DFT results

Rb2BeH4 in Pnma | r2SCAN | mean atoms-in-molecules (AIM) basin volume for Rb: 27.8 Å3 | mean atoms-in-molecules (AIM) basin volume for Be: 2.2 Å3 | mean atoms-in-molecules (AIM) basin volume for H: 14.5 Å3
Ni<sub>5</sub>AlP<sub>2</sub> in Immm | r2SCAN | mean atoms-in-molecules (AIM) basin volume for Ni: 11.9 Å3 | mean atoms-in-molecules (AIM) basin volume for Al: 7.3 Å3 | mean atoms-in-molecules (AIM) basin volume for P: 13.6 Å3
SrNi4As3 in P4/mmm | r2SCAN | mean atoms-in-molecules (AIM) basin volume for Sr: 18.8 Å3 | mean atoms-in-molecules (AIM) basin volume for Ni: 12.7 Å3 | mean atoms-in-molecules (AIM) basin volume for As: 21.1 Å3
SrPb2Sb2 in R-3m | r²SCAN+rVV10 | mean atoms-in-molecules (AIM) basin volume for Sr: 21.1 Å3 | mean atoms-in-molecules (AIM) basin volume for Pb: 32.2 Å3 | mean atoms-in-molecules (AIM) basin volume for Sb: 43.4 Å3
AgZn<sub>5</sub>Al<sub>6</sub> in Cmmm | r2SCAN | mean atoms-in-molecules (AIM) basin volume for Ag: 20.8 Å3 | mean atoms-in-molecules (AIM) basin volume for Zn: 16.5 Å3 | mean atoms-in-molecules (AIM) basin volume for Al: 13.9 Å3
CaPt<sub>3</sub>Si<sub>2</sub> in C2/m | r2SCAN | mean atoms-in-molecules (AIM) basin volume for Ca: 13.2 Å3 | mean atoms-in-molecules (AIM) basin volume for Pt: 22.7 Å3 | mean atoms-in-molecules (AIM) basin volume for Si: 11.5 Å3
La<sub>2</sub>Cu<sub>2</sub>AsO<sub>2</sub>Se in P4mm | r2SCAN | mean atoms-in-molecules (AIM) basin volume for La: 19.5 Å3 | mean atoms-in-molecules (AIM) basin volume for Cu: 14.0 Å3 | mean atoms-in-molecules (AIM) basin volume for As: 25.7 Å3 | mean atoms-in-molecules (AIM) basin volume for O: 13.1 Å3 | mean atoms-in-molecules (AIM) basin volume for Se: 27.3 Å3
Nb(PF<sub>6</sub>)F<sub>4</sub> in P-1 | r²SCAN+rVV10 | mean atoms-in-molecules (AIM) basin volume for Nb: 9.0 Å3 | mean atoms-in-molecules (AIM) basin volume for P: 2.2 Å3 | mean atoms-in-molecules (AIM) basin volume for F: 14.0 Å3